1. AgAlTe2 (space group Pmn21), -1.6% biaxial strain in the (100) plane: SCAN+rVV10 strain energy per atom 3.950 meV per atom, mean in-plane stress σ$_∥$ (positive = tensile) -1.176 GPa
2. C2H8ClN5O (space group P-1), -1.5% uniaxial strain along [001]: rVV10 strain energy per atom 0.284 meV per atom, σ (uniaxial, tension positive) -0.559 GPa
3. PtCu$_3$ (space group Pm-3m, cubic), +3% [110] uniaxial strain, lateral dimensions fixed: MACE-MPA-0 (machine-learned potential) strain energy per atom 8.280 meV per atom, σ (uniaxial, tension positive) 6.452 GPa
4. Ir$_7$Sn (space group Fm-3m, cubic), +0.8% [110] uniaxial strain: PET-MAD-S 1.6 (machine-learned potential) strain energy per atom 1.217 meV per atom, σ (uniaxial, tension positive) 3.238 GPa
5. La$_4$SnSe$_3$ (space group I4/mmm, tetragonal), -0.75% [110] uniaxial strain: PET-OMat-S (machine-learned potential) strain energy per atom 0.310 meV per atom, σ (uniaxial, tension positive) -0.440 GPa
6. InGa$_2$ (space group I4/mmm, tetragonal), +3% (001) biaxial strain, out-of-plane dimension fixed: PET-OMat-S (machine-learned potential) strain energy per atom 11.14 meV per atom, mean in-plane stress σ$_∥$ (positive = tensile) 2.455 GPa
7. Y$_3$Sc$_3$Al$_2$N$_8$ (space group R3m, rhombohedral), +0.75% [1-100] uniaxial strain: DFT (PBEsol) strain energy per atom 0.573 meV per atom, σ (uniaxial, tension positive) 2.092 GPa
8. Pd$_6$Cu$_2$B (space group Fm-3m, cubic), +2% equibiaxial strain in (001): DFT (PBEsol) (remark: doubtful) strain energy per atom 4.152 meV per atom
9. Sr$_2$Ca$_2$MgCdP$_4$ (space group Cm, monoclinic), +2% [100] uniaxial strain: DFT (r2SCAN) strain energy per atom 2.062 meV per atom, σ (uniaxial, tension positive) 1.353 GPa
10. Fe9Ge (space group C2/m), +1.6% uniaxial strain along [001]: MACE-MPA-0 (machine-learned potential) strain energy per atom 2.968 meV per atom, σ (uniaxial, tension positive) 4.890 GPa
11. Hg$_2$Zn$_4$S$_5$Se (space group R3m, rhombohedral), +2% equibiaxial strain in (0001): Stillinger-Weber (force field) strain energy per atom 7.122 meV per atom, mean in-plane stress σ$_∥$ (positive = tensile) 2.593 GPa
12. LiTlS (space group P3m1, trigonal), under +2.25% shear between [0001] and [1-100]: r2SCAN+D4 strain energy per atom 0.151 meV per atom, σ$_{shear}$ 0.095 GPa
13. Heusler MnCo$_2$Sn, under +3.38% shear between [110] and [001]: hybrid DFT (HSE06) (remark: doubtful) strain energy per atom 4.868 meV per atom, σ$_{shear}$ 3.115 GPa
14. theta-alumina, -2% equibiaxial strain in (001): DFT (r2SCAN) strain energy per atom 10.02 meV per atom, mean in-plane stress σ$_∥$ (positive = tensile) -8.497 GPa
15. CuAu-type copper indium sulfide, +3% equibiaxial strain in (110): revTPSS strain energy per atom 6.071 meV per atom, mean in-plane stress σ$_∥$ (positive = tensile) 1.658 GPa
16. SnSi$_5$ (space group I-4m2, tetragonal), -1.5% [001] uniaxial strain: DFT (PBEsol) strain energy per atom 1.592 meV per atom, σ (uniaxial, tension positive) -1.481 GPa
17. MgHgSe$_2$ (space group P-4m2, tetragonal), +3.6% equibiaxial strain in (001): WC strain energy per atom 7.945 meV per atom, mean in-plane stress σ$_∥$ (positive = tensile) 1.274 GPa
18. NiPt$_5$Fe$_2$ (space group I4/mmm, tetragonal), -3.6% (001) biaxial strain, out-of-plane dimension fixed: MACE-MPA-0 (machine-learned potential) strain energy per atom 71.26 meV per atom, mean in-plane stress σ$_∥$ (positive = tensile) -24.23 GPa
19. C$_3$H$_6$N$_8$ (space group P-1, triclinic), -1% equibiaxial strain in (001): r2SCAN+D3(BJ) strain energy per atom 0.236 meV per atom, mean in-plane stress σ$_∥$ (positive = tensile) -0.428 GPa
20. zircon-type ytterbium arsenate, -3% [001] uniaxial strain: MACE-MPA-0 (machine-learned potential) strain energy per atom 6.500 meV per atom, σ (uniaxial, tension positive) -4.825 GPa
21. chalcopyrite zinc germanium nitride, -0.5% equibiaxial strain in (001): DFT (PBEsol) strain energy per atom 0.540 meV per atom, mean in-plane stress σ$_∥$ (positive = tensile) -1.172 GPa
22. gallium monochloride (GaCl) (space group Cmcm, orthorhombic), +1.6% [001] uniaxial strain: r2SCAN+D3(BJ) (remark: doubtful: it relaxed to a cell whose proportions differ from the given one's by over 8%) strain energy per atom 1.315 meV per atom, σ (uniaxial, tension positive) 1.150 GPa
23. MgCd$_2$Hg$_2$Se$_5$ (space group I-4m2, tetragonal), +1.6% equibiaxial strain in (001): DFT (PBEsol) strain energy per atom 1.683 meV per atom, mean in-plane stress σ$_∥$ (positive = tensile) 0.617 GPa
24. Cd4SSe2Te (space group R3m), -1% biaxial strain in the (10-10) plane: DFT (LDA) strain energy per atom 1.291 meV per atom, mean in-plane stress σ$_∥$ (positive = tensile) -0.744 GPa